Zr2AsN in P4/mmm / LDA / cell volume: 63.22 Å³ / number of atoms in the cell: 4